Simulation summary

AgTe2 (Pa-3) was studied in a learned potential, harmonic, on a structure that the potential relaxed and DFT didn't, where its upper edge divided by lower edge of the lowest-frequency gap in the phonon spectrum computed with a machine-learning force field (1 without a gap) equals 1.35, its zero-point vibrational energy (ZPVE) from a machine-learning interatomic potential equals 17.0 meV atom⁻¹ and its MLIP vibrational entropy S_vib at 298 K equals 146.4 J/(mol K).

SrMn2O4 (#40) was studied in a learned potential, harmonic, on a structure that the potential relaxed and DFT didn't, where its upper edge divided by lower edge of the lowest-frequency gap in the phonon spectrum computed with a machine-learning force field (1 without a gap) equals 1, its zero-point vibrational energy (ZPVE) from a machine-learning interatomic potential equals 63.7 meV atom⁻¹ and its MLIP vibrational entropy S_vib at 298 K equals 133.0 J/(mol K).

Within a learned potential, harmonic, on a structure that the potential relaxed and DFT didn't, calcium metaborate (CaB2O4) (#15) is found to have an upper edge divided by lower edge of the lowest-frequency gap in the phonon spectrum computed with a machine-learning force field (1 without a gap) of 1.11, a zero-point vibrational energy (ZPVE) from a machine-learning interatomic potential of 111.4 meV atom⁻¹ and a MLIP vibrational entropy S_vib at 298 K of 102.2 J/(mol K). Experiment gives CaB2O4 (Pbcn) a standard entropy of 104.85 J/(mol K) (single crystal, 298 K).

Within PET-OMAD, harmonic (on a structure that the potential relaxed and DFT didn't), Tl2YCuSe3 (R3m) (element: Cu) is found to have an upper edge divided by lower edge of the lowest-frequency gap in the phonon spectrum computed with a machine-learning force field (1 without a gap) of 1, a zero-point vibrational energy (ZPVE) from a machine-learning interatomic potential of 18.9 meV atom⁻¹, a MLIP vibrational entropy S_vib at 298 K of 336.0 J/(mol K), a harmonic heat capacity at 298 K by a learned potential of 170.1 J/(mol K), a centroid of the Cu partial VDOS from a machine-learned force field (MLFF) of 117 1/cm and an rms displacement of Cu along one axis at 298 K from a machine-learned potential of 0.146 Å.